Calculated properties

Compound	Space group	Case	Functional	Remark	γ_surf [J/m²]
Ca₃NiAl₃Si₂	P-62m	(10-10) surface plane, 17.7 Å thick	r²SCAN	-	1.13
Ru₂AlSn	Fm-3m	(100) surface plane, terminated by half a layer of Ru, with AlSn beneath	r²SCAN	-	2.51
GdNiP	P6₃/mmc	(10-10) surface plane, terminated by 0.5 Gd (out of 2 Gd), with Ni (out of NiP), P (out of NiP), 1.5 Gd (out of 2 Gd) and NiP beneath	r²SCAN	-	1.85
La₃₂SiN₃₁	Pm-3m	(210) surface plane	r²SCAN	perhaps lowered by a distortion	0.74
HfSnO₄	P2/c	(021) surface plane	r²SCAN	-	1.55
Dy₃GaS₆	Cmc2₁	(131) surface plane	r²SCAN+rVV10	-	0.86
SrLaAl	P6₃/mmc	(11-23) surface plane	r²SCAN	-	0.78
Sr2Ca3Ag2	C2/m	(001) surface, ending in half a plane of Ca over Sr	r²SCAN	-	0.52
CsHg₃Bi	Cmcm	(110) surface plane	r²SCAN+rVV10	-	0.41
Sc₄O₅	I4/m	(001) surface plane, 6.5 Å thick	r²SCAN	-	1.07
Bi₈CuIn₃Nb₄O₂₈	P1	(01-1) surface plane	r²SCAN	-	0.72
LiPr2FeO6	P21/c	(11-2) surface	r²SCAN	-	1.22
Li₃Pb	Fm-3m	(110) surface plane	r²SCAN+rVV10	-	0.74
La2W3O12	C2/c	(11-1) surface, ending in half a plane of O over O, O, WO, half a plane of O and La	r²SCAN	-	0.53
Mg2V2O7	P-1	(01-1) surface, ending in O over O	r²SCAN	-	0.88
SrSnS₂	Pmn2₁	(100) surface plane, 10.4 Å thick	SevenNet-l3i5 (machine-learned potential)	-	0.53
La₂AuSn₂	C2/m	(20-1) surface plane, La-terminated, with LaSn beneath	r²SCAN	-	0.61
SnBi₃	R-3m	(10-11) surface plane, terminated by 2 Bi, with SnBi beneath	r²SCAN+rVV10	-	0.48
RbCuS₄	C2/c	(041) surface plane	r²SCAN	-	0.18
ReTe₂Cl₁₂	P-1	(112) surface plane	r²SCAN+rVV10	-	0.17
TlBa₈Ag₇Te₈F₈	I-4m2	(103) surface plane	r²SCAN+rVV10	-	0.53
ZrPdIn₂	Cmcm	(010) surface plane, 10.4 Å thick	GGA-PBEsol	-	1.21
Dy2O2S	P-3m1	(11-20) surface, 3.8 Å film	GGA-PBEsol	-	1.09
LaMnSi₂	Cmcm	(170) surface plane	r²SCAN	-	1.19
Ca₇Ta₁₆TeO₄₈	I-42m	(001) surface plane	r²SCAN	may be polar	1.10
alpha-Na₂UO₄	-	(010) surface plane, NaO-terminated, with O beneath	r²SCAN	-	0.46
Fe₅SiB₂	I4/mcm	(213) surface plane	GGA-PBEsol	-	2.73
YIrCu	Imma	(013) surface plane	r²SCAN+rVV10	-	1.90
CaSiP2	I-42d	(110) surface, ending in P over CaSi	r²SCAN	-	0.73
HfTiN	Cmmm	(010) surface, ending in Hf over Ti2N2	r²SCAN	-	2.80
zinc-blende BeS	F-43m	(110) surface	r²SCAN+rVV10	-	0.87
BaSrPb₂O₆	Fm-3m	(211) surface plane	r²SCAN	perhaps lowered by a distortion	0.88